Pd14TaSc (space group P4/mmm)
functional: r²SCAN
reflectance at 450 nm: 59 %
reflectance at 550 nm: 62 %
reflectance at 633 nm: 63 %
reflectance at 650 nm: 62 %

CsLiBaF4 (space group Cmcm)
functional: r²SCAN
per-atom electron population of the occupied Cs(5p) states: 5.9
VBM-referenced center of mass of the occupied Cs 5p partial DOS: -4.59 eV
per-atom electron population of the occupied Ba(5p) states: 5.9
VBM-referenced center of mass of the occupied Ba 5p partial DOS: -9.12 eV
per-atom electron population of the occupied F(2p) states: 5.8
VBM-referenced center of mass of the occupied F 2p partial DOS: -0.95 eV

Pd4La2As3Te (space group P-4m2)
functional: r²SCAN
La-5d N(EF) per eV per La atom: 0.47
La-4f N(EF) per eV per La atom: 0.15
Pd-4d N(EF) per eV per Pd atom: 0.33
As-4s N(EF) per eV per As atom: 0.033
As-4p N(EF) per eV per As atom: 0.50
Te-5s N(EF) per eV per Te atom: 0.064

LiNbO3-type SnZnO3 (space group R3c)
functional: r²SCAN
largest phonon frequency in the Brillouin zone: 705 cm⁻¹
frequency of the highest longitudinal optical (LO) mode at the Γ point: 705 cm⁻¹
phonon band centre: 346 cm⁻¹
Debye characteristic temperature from the first moment of the phonon spectrum: 663 K
maximum phonon gap width Δω_max: 27 cm⁻¹
energy of zero-point lattice vibrations: 64.3 meV atom⁻¹

Bi5Rh2Mg4 (space group P2/m)
functional: r²SCAN
DOS(EF) (with SOC): 0.37 per eV per atom

CuTiSi (space group Pnma)
functional: r²SCAN
room-temperature resistivity: 43.0 μΩ cm

IrCoMnW (space group Pmmm)
functional: r²SCAN
W-5d N(EF) per eV per W atom: 0.40
Mn-3d N(EF) per eV per Mn atom: 0.39
Co-3d N(EF) per eV per Co atom: 0.58
Ir-5d N(EF) per eV per Ir atom: 0.30

CuMgNaF6 (space group P312)
functional: r2SCAN+rVV10
formation enthalpy: -2.74 eV/atom

Ga2CaAs2 (space group P63/mmc)
functional: HSE06 + SOC
intrinsic Saa(300 K): -275 μV/K
intrinsic Saa(600 K): -194 μV/K
intrinsic Saa(900 K): -193 μV/K
intrinsic c-axis thermopower at 600 K: 264 μV/K
intrinsic c-axis thermopower at 900 K: 202 μV/K

AgCuFeO4 (space group C2/m)
functional: r2SCAN+U
B0: 114 GPa

Pd2RbCs3Se4 (space group C2)
functional: r²SCAN
remark: doubtful: the k-mesh, or the interpolation on it, may be too coarse
average ε∞: 5.772

CeSrRbCl6 (space group P-31c)
functional: r2SCAN+U shifted to the HSE06 gap
direct-transition absorption onset at α = 1 × 10⁴ cm⁻¹: 6.39 eV
theoretical absorption onset energy minus bandgap: 1.52 eV
direct-transition absorption onset at α = 10 × 10⁴ cm⁻¹: 7.98 eV
α_dir(589 nm): 0.00 per μm
ideal PCE at 0.5 μm absorber thickness (direct transitions only): 0.0 %

GaZr3C (space group Pm-3m)
functional: LDA
theoretical E_gap: 0.00 eV

Mg3TeS2 (space group Cmc21)
functional: AM05
mixing energy relative to MgTe and MgS in the P63mc structure: 15.79 meV atom⁻¹

TaBa3O6 (space group C2/m)
functional: HSE06
largest sphere-integrated O moment magnitude: 0.29 μB

Sn3Ca2O8 (space group P63mc)
functional: r²SCAN
Raman shift of the strongest line: 632 cm⁻¹
percentage share of the strongest Raman line in the spectrum's area: 34
scattering efficiency per unit path length and solid angle of the strongest Raman peak: 65 ×10⁻⁹ per cm per sr
total Raman scattering efficiency: 190 ×10⁻⁹ per cm per sr
Tr(ε∞)/3: 3.45

rutile VO2, S on the O site (S_O), 1 in 16
functional: PBEsol+DMFT
largest persistent d-electron local moment in the paramagnet: 1.422 μB
maximum instantaneous local moment of a d shell: 1.920 μB

Pt2CoHf (space group I4/mmm)
functional: r²SCAN
plasma energy ħω_p: 4.65 eV
Fermi velocity vF (rms): 5.52 ×10⁵ m/s
ρ0λ product: 14.0 ×10⁻¹⁶ Ω m²
lowest plasma frequency ωp: 4.17 eV
max. plasma freq.: 5.49 eV
resistivity × MFP along the best axis: 9.69 ×10⁻¹⁶ Ω m²

Co2O3 (space group Pbcn)
functional: HSE06
theoretical minimum direct band gap: 3.58 eV

(001)-oriented Mn3WSc2 surface (space group C2/m), top layer Mn, then Sc
functional: r²SCAN
electron work function: 3.29 eV

Ca4Te2SeS (space group P2/m)
functional: r2SCAN+rVV10
pressure coefficient of the band gap dE_g/dP: -63.1 meV/GPa
theoretical V(dE_g/dV): 3.08 eV
theoretical dE_g^dir/d ln V: 3.07 eV
inverse volume compressibility: 48.8 GPa

ZrHf3C2N2 (space group P4mm)
functional: r²SCAN
remark: doubtful
density of states within about 0.4 eV of the Fermi energy: 0.178 states/eV per atom

AlInZn3Se6 (space group R3), holes
functional: HSE06 + SOC
thermopower at 900 K for a doping level of 1e+18 cm⁻³: 663 μV/K
thermopower at 900 K for a doping level of 1e+19 cm⁻³: 466 μV/K
thermopower at 900 K for a doping level of 1e+20 cm⁻³: 275 μV/K
thermopower at 900 K for a doping level of 1e+21 cm⁻³: 120 μV/K

TiGe2(001)/rhombohedral Ga2O3(0001), lattice match 2
functional: r2SCAN+rVV10 with HSE06 band edges
remark: this method failed a lab check: a barrier's change between two metals on one substrate
Schottky barrier to the conduction band: 0.867 eV
Schottky barrier to the valence band: 3.77 eV

Co4LaCaP4 (space group P4/mmm)
functional: r²SCAN
net magnetic moment μ: 0.30 μ_B/atom

InS (space group I4/mmm), at 0.5 GPa
functional: HSE06
theoretical Eg (direct): 1.824 eV
measured: InS (β, orthorhombic) at ambient pressure: smallest direct gap 2.58 eV

Cd6Hg2S7Se (space group P3m1)
functional: r2SCAN0
theoretical E_gap: 2.17 eV

Zn7Sb2O12 (space group C2/c), neutral vacancy on the O sublattice (V_O)
functional: r²SCAN
change in total cell magnetization due to one vacancy: 0.00 μB

K5AgBr6 (space group C2/m)
functional: r2SCAN+rVV10
formation enthalpy: -1.70 eV/atom

Zn0.625Mg0.375S/GaAs0.5625P0.4375 on ZnS0.4375Se0.5625(110)
functional: HSE06 + SOC
remark: this method failed a lab check: barrier for electrons
band offset CBM(GaAs0.5625P0.4375) − CBM(Zn0.625Mg0.375S): 0.130 eV

Rh2NbTa5 (space group P-4m2), neutral vacancy on the Ta sublattice (V_Ta) (site 2 of 2), 32-atom cell, from the pure elements
functional: SevenNet-0 (machine-learned potential)
formation energy: 2.23 eV

YHf3Zr2N6 (space group C2/m)
functional: r²SCAN
Y-4d N(EF) per eV per Y atom: 0.31
Hf-5d N(EF) per eV per Hf atom: 0.35
Zr-4d N(EF) per eV per Zr atom: 0.60
N-2p N(EF) per eV per N atom: 0.085